[r²SCAN+rVV10] Si2Se3S [C2]: volume of the unit cell = 295.6 Å³, number of atoms in the cell = 12, volume per atom = 24.63 Å³
[HSE06] PtCuO4 [I41md] (remark: doubtful): unit cell volume = 244.4 Å³, number of atoms in the cell = 24
[r²SCAN+U] RaLa2Mn2O7 [I4/mmm]: volume of the unit cell (24 atoms) = 328.1 Å³
[PBEsol] CdZn₅SSe₅ [Pm, no. 6]: volume of the conventional unit cell (Z = 1) = 272.1 Å³
[MACE-MPA-0 (machine-learned potential)] ZnHfO3 [Pnma]: volume of the unit cell (20 atoms) = 231.3 Å³
[PBEsol] CdSnBe₂Te₄ [C2, no. 5]: conventional cell volume (16 atoms) = 441.6 Å³
[PBE] Ge2N2O [Cmc21]: unit cell volume = 287.7 Å³, number of atoms in the cell = 20
[r²SCAN+rVV10] TlInSiSe₄ [I-4, no. 82]: cell volume V = 400.0 Å³, number of formula units Z = 2
[PET-OMat-S (machine-learned potential)] CuInTe2 [I-42d]: volume of the conventional unit cell = 498.8 Å³, number of formula units Z = 4, volume per atom = 31.17 Å³
[MACE-MPA-0 (machine-learned potential)] ScAlN₂ [P3m1, no. 156]: cell volume = 49.73 Å³, number of formula units Z = 1
[r²SCAN] Ac2Au2ZnSn [Pmma]: conventional cell volume (12 atoms) = 328.9 Å³, volume per atom = 27.41 Å³
[PBEsol] MgGeAs2 [I-42d]: unit cell volume = 394.3 Å³, number of formula units Z = 4, volume per atom = 24.65 Å³
[r²SCAN] Mn₃CH [C2, no. 5]: unit cell volume (Z = 4) = 188.6 Å³
[r²SCAN+rVV10] PtC₁₀N₂H₈Cl₄ ((2,2'-bipyridine)tetrachloroplatinum(IV)) [P-1, no. 2]: conventional cell volume (25 atoms) = 327.8 Å³
[r²SCAN+rVV10] TlCuRe₂O₈ [P-3m1, no. 164]: unit cell volume = 204.4 Å³, number of atoms in the cell = 12, volume per atom = 17.03 Å³
[r²SCAN] Be₄SiN₄ [P-43m, no. 215]: volume of the conventional unit cell (9 atoms) = 65.34 Å³